Simulation summary

We ran r²SCAN on YAsS (space group P4/nmm) and found that its unit cell volume (Z = 2) is 124.0 Å³.
When calcium metatantalate (space group Pnma, No. 62) is calculated with r²SCAN, the volume of the conventional unit cell is 446.4 Å³ and the number of formula units Z is 4.
When 4H-SiC (space group P63mc) is calculated with r²SCAN, the volume of the conventional unit cell (Z = 4) is 82.65 Å³.
When cesium tetrabromogallate (space group Pnma, No. 62) is calculated with r2SCAN+rVV10, the cell volume (24 atoms) is 881.5 Å³ and the volume per atom is 36.73 Å³.
When Ti3V2Ge3 (space group P63/mcm) is calculated with GGA-PBEsol, the volume of the unit cell is 235.4 Å³ and the number of atoms in the cell is 16.
We ran HSE on strontium monoaluminate (space group C2, No. 5) and found that its volume of the unit cell (Z = 4) is 388.6 Å³.
We ran r²SCAN on Er5Ni3Al3Ge4 (space group Pmmn, No. 59) and found that its unit cell volume is 538.5 Å³ and its number of atoms in the cell is 30.
We ran r²SCAN on MgZr2C (space group R-3m) and found that its unit-cell volume (hexagonal axes, 12 atoms) is 226.3 Å³.
We ran vdW-DF-cx on In7Te (space group Cmmm, No. 65) and found that its volume of the unit cell (32 atoms) is 898.6 Å³.
When Cs3KCl4 (space group Pm-3m, No. 221) is calculated with GGA-PBE, the cell volume V is 333.7 Å³, the number of formula units Z is 1 and the volume per atom is 41.71 Å³.
When fluorite thorium(IV) oxide is calculated with vdW-DF3-opt2, the unit cell volume is 175.1 Å³, the number of formula units Z is 4 and the volume per atom is 14.59 Å³.
When Mn2Co2IrPtAl2 (space group P-4m2, No. 115) is calculated with r²SCAN, the unit cell volume (Z = 1) is 103.7 Å³ and the volume per atom is 12.96 Å³.
When Ga2In2As3Sb (space group P3m1, No. 156) is calculated with rSCAN, the cell volume V is 216.8 Å³ and the number of formula units Z is 1.
When DyZr3N2 (space group P-1, No. 2) is calculated with r²SCAN, the conventional cell volume is 1230 Å³ and the number of formula units Z is 12.
When LiTlGe (space group P6_3mc, No. 186) is calculated with PW91, the cell volume V (6 atoms) is 137.2 Å³.
We ran OFR2 on ZnCu7 (space group Fm-3m, No. 225) and found that its unit cell volume (Z = 4) is 369.9 Å³.